Calculated properties

Within PBEsol+DMFT, Ti4CN2 (I-4m2) is found to have a max. long-lived d moment (PM state) of 0.183 μB, a max. instantaneous d moment of 1.549 μB and a quasiparticle mass renormalization of 1.216.
Within r2SCAN+SOC, In3BN3P (P3m1, No. 156) is found to have a calculated energy gap of 0.00 eV.